DFT results

r2SCAN run on La3Mg2Pt3In (space group Amm2) finished: conventional cell volume = 427.1 Å³, number of formula units Z = 2